Computed values

compound & space group & system & method & result \\
\hline
TiMn2CdO6 & R3, no. 146 & with the lattice vectors of CdMn2SnO6 & GW (G0W0 from r2SCAN) & calculated VBM–CBM gap 2.2 eV \\
LiKSe & P4/nmm, no. 129 & - & GW (G0W0 from PBE) & calculated Eg (direct) 4.272 eV \\